TaHSeS [R3m]
functional: r²SCAN+rVV10
layer exfoliation energy: 21.3 meV Å⁻²
exfoliation energy: 53 meV per atom
exfoliation energy relative to a lower-energy bulk stacking: 21.9 meV Å⁻²
work function difference ΔΦ between the two faces of the monolayer: 0.53 eV